Formula & Space group & Case & Method & Result \\
\hline
AgZnGa$_2$ & P4/mmm, tetragonal & - & r2SCAN & energy above hull 132 meV/atom; cohesive energy 2.40 eV/atom; states at Fermi level 0.30 per eV per atom; unenhanced Sommerfeld coefficient 2.88 mJ/(mol K²); density 7.84 g/cm³ \\
HfFe$_2$B$_2$ & I4/mmm, tetragonal & +1.5% biaxial strain in the (001) plane & PBEsol+DMFT & electronic heat capacity coefficient γ 26.990 mJ/(mol K²) \\
molybdenum diarsenide (MoAs$_2$) & Cmc2$_1$, orthorhombic & - & r2SCAN & lowest optical phonon at the zone centre (negative if imaginary) 139.4 cm⁻¹; mean linear thermal expansion coefficient at 300 K 7.249 10⁻⁶/K; mean Grüneisen parameter at 300 K 1.468; heat capacity at constant pressure at 300 K 70.05 J/(mol K); entropy at 298.15 K 85.41 J/(mol K) \\
ScZr$_2$Ni$_2$ & C2/m, monoclinic & - & r2SCAN & energy above hull 38 meV/atom; cohesive energy 5.30 eV/atom; states at Fermi level 0.70 per eV per atom; unenhanced Sommerfeld coefficient 8.25 mJ/(mol K²); density 6.35 g/cm³ \\